DFT results

| Crystal | Space group | Method | Closest H–O contact distance [angstrom] | Closest C–H contact distance [angstrom] | Closest C–O contact distance [angstrom] | Closest C–N contact distance [angstrom] |
|---|---|---|---|---|---|---|
| C16H28N2O4 | P-1 | r²SCAN+rVV10 | 1.02 | 1.08 | 1.36 | 1.46 |